First-principles data

At the r²SCAN level, ScO2 (C2/m, monoclinic) shows an average volume per atom of 10.5 Å^3/atom.
At the B3LYP level, a neutral F vacancy in BaBe2ZnB2O6F2 (P-3) (42-atom cell) shows a calculated largest eigenvalue gap in the neighborhood of the Fermi level of 4.555 eV, a calculated HOMO-LUMO energy gap ΔE_HL of 2.074 eV, a total spin moment per cell of 1 μB and a maximum site-projected spin moment of 0.103 μB.
At the r²SCAN+U level, TiPaMnO6 (C2/c, monoclinic) shows a Mn-projected spin moment magnitude from a calculation with spin-orbit coupling of 3.41 μB and a total spin moment (SOC included) of 4.00 μB per formula unit.
According to r²SCAN+rVV10, C7H6CdN4S2 (P21/c, monoclinic) has a Pugh ratio (K/G) of 2.14, a longitudinal speed of sound of 3.66 km/s, a v_t of 1.96 km/s, a mean sound velocity v_m of 2.19 km/s, a Debye temperature T_D of 280 K and a minimum lattice thermal conductivity of 0.78 W m⁻¹ K⁻¹.
According to HSE06, a vacancy on the Al sublattice in AlInSb2 (R3m, rhombohedral) (remark: further charges may be stable) has a (1-/1+) CTL above the VBM of 0.11 eV, a (1-/1+) CTL below the CBM of 1.05 eV, a (3-/1-) CTL above the VBM of 0.65 eV and a (3-/1-) CTL below the CBM of 0.51 eV.
At the r²SCAN level, AlSc3N2 (P63/mmc, hexagonal) shows a shortest Sc–N distance of 2.19 Å and a shortest Sc–Al distance of 3.04 Å.
According to r²SCAN, NH4AgCl3 (P-4m2) has a n(Ag 4d) per atom summed over filled states of 9.5, a silver 4d band centre (filled states only, Fermi level at zero) of -3.57 eV, a n(N 2p) per atom summed over filled states of 4.2, a nitrogen 2p band centre (filled states only, Fermi level at zero) of -8.52 eV, a n(H 1s) per atom summed over filled states of 0.4 and a hydrogen 1s band centre (filled states only, Fermi level at zero) of -8.52 eV.
At the r²SCAN+rVV10 level, Bi12Ni4Ca (Im-3, cubic) shows a volume-normalised absorption cross-section of a small spherical particle in water over 400–700 nm of 12 μm²/μm³ and a volume-normalised absorption cross-section of a small spherical particle in water over 700–1350 nm of 3.5 μm²/μm³.
At the r²SCAN level, Cm(SO4)(OH) (P21/c, monoclinic) shows an energy above the ground-state hull of 0.0 meV per atom, a crystal binding energy relative to isolated atoms of 5.11 eV/atom, a crystal density of 6.57 g/cc, a net magnetisation of 0.00 μB per formula unit and a SOC-corrected formation energy of -2.189 eV/atom.
According to BEEF-vdW, RhCuScSi2 (F222, orthorhombic) has an average volume per atom of 15.3 Å^3/atom.
According to optPBE-vdW, Zn3HgSnS3Te2 (Cm, monoclinic) has an average volume per atom of 27.2 Å^3/atom.
According to r²SCAN, GeV2O4(OH)2 (Pnma) has a largest local moment of 1.41 μB, a spontaneous magnetization of 0.00 T and a min(E_non-FM) − E_FM of -41 meV per magnetic atom.
According to r²SCAN+rVV10 shifted to the HSE06 gap, HgCu2Cs2Cl6 (C2/m, monoclinic) has a refractive index n along [010] at λ = 589 nm of 2.14, a refractive index for 589 nm light polarised at an angle of 11° to the a-axis of 2.18 and a RI at 589 nm (42° from the c axis) of 2.24.
According to GW (G0W0@r²SCAN), AgCN (R3m, rhombohedral) has a calculated minimum vertical band gap of 6.213 eV.
At the r²SCAN level, InMnTiHf (P4mm, tetragonal) shows an elastic modulus c11 of 143 GPa, an elastic modulus c12 of 53.4 GPa, an elastic modulus c13 of 74.7 GPa, an elastic modulus c33 of 157 GPa, an elastic modulus c44 of 53.5 GPa and an elastic modulus c66 of 66.3 GPa.
According to DD-r²SCANH with spin-orbit coupling, BeCdTe2 (I-42d, tetragonal) has an E_g^dir − E_g (DD-r2SCANH) of 0.03 eV.